Simulation summary

Hg2SeTe3Zn2 (space group P3m1) by GGA-PBEsol → volume of the conventional unit cell 238.2 Å³, number of atoms in the cell 8